| Compound | Method | Remark | Work of separation [J/m²] | Work of adhesion (at most twice the metal's surface energy) [J/m²] | Contact angle [degrees] | measured |
|---|---|---|---|---|---|---|
| Fe(110) on ZrO2(100) (polar orthorhombic hafnia structure) | r2SCAN+rVV10 | this method failed a lab check: a work of adhesion's change between two substrates | 1.92 | 1.92 | 109 | Fe on ZrO2: work of adhesion = 1.37 J/m² (liquid metal, in Ar + H2, sessile drop contact angle) |